Calculated properties

## Al4CoRu3 (Cmmm)
r2SCAN-L results
DOS within ~0.2 eV of EF: 0.703 states/eV per atom

## Ga2AuMgBa (Imm2)
r2SCAN+SOC results
DOS within ~0.2 eV of EF: 0.443 states/eV per atom